Calculated properties

We ran r²SCAN+rVV10 on C12H18F12FeN6Sb2 [R-3, rhombohedral] and found that its ΔE_hull is 231 meV/atom, its cohesive energy of the solid is 4.41 eV per atom, its crystal density is 2.20 g/cm³ and its ΔHf (incl. SOC) is -0.795 eV per atom. We ran r2SCAN meta-GGA on RbCd2GaO4 [I-42m] and found that its ΔE_hull is 82 meV/atom, its cohesive energy of the solid is 3.69 eV per atom and its crystal density is 5.98 g/cm³. We ran r2SCAN meta-GGA on CsZn4B3O9 [P2/c, monoclinic] and found that its ΔE_hull is 2 meV/atom, its cohesive energy of the solid is 5.12 eV per atom and its crystal density is 4.26 g/cm³. When Ce2TeF4 [R-3m] is calculated with r²SCAN+U, the ΔE_hull is 0.0 meV/atom and the crystal density is 6.50 g/cm³. When Mn3Li2GeO8 [C2/m, monoclinic] is calculated with r²SCAN+U, the ΔE_hull is 3 meV/atom and the crystal density is 4.45 g/cm³. When gamma-zirconium phosphate (Zr(H2PO4)(PO4)·2H2O) is calculated with r²SCAN+rVV10, the ΔE_hull is 14 meV/atom, the cohesive energy of the solid is 4.95 eV per atom and the crystal density is 2.48 g/cm³. Experimentally, it has a density of 2.43 g/cm³ (γ). We ran r²SCAN+rVV10 on C12H16Br2CuN8 [C2/c, monoclinic] and found that its ΔE_hull is 178 meV/atom, its cohesive energy of the solid is 4.61 eV per atom and its crystal density is 2.04 g/cm³. We ran r²SCAN+rVV10 on InTl2Cl5 [C2/c, monoclinic] and found that its ΔE_hull is 18 meV/atom, its cohesive energy of the solid is 3.10 eV per atom, its crystal density is 5.19 g/cm³ and its ΔHf (incl. SOC) is -1.310 eV per atom. We ran r2SCAN meta-GGA on CdAg2GeS4 [I-42m, tetragonal] and found that its ΔE_hull is 15 meV/atom, its cohesive energy of the solid is 3.25 eV per atom and its crystal density is 4.77 g/cm³. Experimentally, CdAg2GeS4 (orthorhombic) has a density of 4.827 g/cm³ (calculated from X-ray cell). When RhSrTeO6 [P312, trigonal] is calculated with r2SCAN meta-GGA, the ΔE_hull is 9 meV/atom, the cohesive energy of the solid is 4.57 eV per atom, the crystal density is 5.42 g/cm³ and the ΔHf (incl. SOC) is -1.612 eV per atom. When Cr2P3O11 [C2/c, monoclinic] is calculated with r²SCAN+U, the ΔE_hull is 12 meV/atom and the crystal density is 3.24 g/cm³. We ran r²SCAN+rVV10 on YSr2LiTe4 [P2/m, monoclinic] and found that its ΔE_hull is 47 meV/atom, its cohesive energy of the solid is 4.22 eV per atom, its crystal density is 4.97 g/cm³ and its ΔHf (incl. SOC) is -1.731 eV per atom.